Computed values

- amorphous Si75B25 oxynitride with 19% N: r2SCAN with HSE06's shift (remark: a learned potential made the glass) theoretical band gap energy by the Tauc method 6.19 eV, index of refraction at 633 nm 1.550
- amorphous Zr50La27Hf23 oxide: r2SCAN with HSE06's shift (remark: a learned potential made the glass) theoretical band gap energy by the Tauc method 5.25 eV, index of refraction at 633 nm 2.130
- non-crystalline Al₀.₅₇Si₀.₂₃Y₀.₂O₁.₆₁: r2SCAN with HSE06's shift (remark: a learned potential made the glass) theoretical band gap energy by the Tauc method 5.953 eV, index of refraction at 633 nm 1.692
- non-crystalline aluminum silicon boron magnesium oxynitride (Si/(Al+Si+B+Mg) = 0.26, B/(Al+Si+B+Mg) = 0.18, Mg/(Al+Si+B+Mg) = 0.12, N/(N+O) = 0.08): r2SCAN with HSE06's shift (remark: a learned potential made the glass) theoretical band gap energy by the Tauc method 5.915 eV, index of refraction at 633 nm 1.624
- non-crystalline Se₀.₄₃Si₀.₃₂Ge₀.₂₅: r2SCAN with HSE06's shift (remark: a learned potential made the glass; this method failed a lab check: Tauc gap, between like materials) theoretical band gap energy by the Tauc method 1.310 eV
- non-crystalline Hf₀.₆₁Zr₀.₂₃Sr₀.₁₆O₁.₈₄: r2SCAN with HSE06's shift (remark: a learned potential made the glass) theoretical band gap energy by the Tauc method 5.368 eV, index of refraction at 633 nm 2.058
- non-crystalline Zr₀.₅Bi₀.₃₉Nb₀.₁₁O₁.₈₆: r2SCAN with HSE06's shift (remark: a learned potential made the glass) theoretical band gap energy by the Tauc method 3.74 eV, index of refraction at 633 nm 2.324
- non-crystalline Si₀.₈₃Y₀.₁₇O₁.₉₂: r2SCAN with HSE06's shift (remark: a learned potential made the glass) theoretical band gap energy by the Tauc method 6.70 eV, index of refraction at 633 nm 1.568
- non-crystalline zirconium aluminum hafnium oxynitride (Al/(Zr+Al+Hf) = 0.24, Hf/(Zr+Al+Hf) = 0.17, N/(N+O) = 0.15): r2SCAN with HSE06's shift (remark: a learned potential made the glass) theoretical band gap energy by the Tauc method 4.049 eV, index of refraction at 633 nm 2.194
- amorphous Ge5Se81S14: r2SCAN with HSE06's shift (remark: a learned potential made the glass; this method failed a lab check: Tauc gap, between like materials) theoretical band gap energy by the Tauc method 1.555 eV
- non-crystalline Zr₀.₆Hf₀.₂₅Al₀.₁₅O₁.₉₃: r2SCAN with HSE06's shift (remark: a learned potential made the glass) theoretical band gap energy by the Tauc method 5.349 eV, index of refraction at 633 nm 2.099
- non-crystalline Ge₀.₃₆Te₀.₃₃Si₀.₃₁: r2SCAN with HSE06's shift (remark: a learned potential made the glass; this method failed a lab check: Tauc gap, between like materials) theoretical band gap energy by the Tauc method 0.565 eV
- non-crystalline Si₀.₇₅Y₀.₂₅O₁.₈₈: r2SCAN with HSE06's shift (remark: a learned potential made the glass) theoretical band gap energy by the Tauc method 6.586 eV, index of refraction at 633 nm 1.611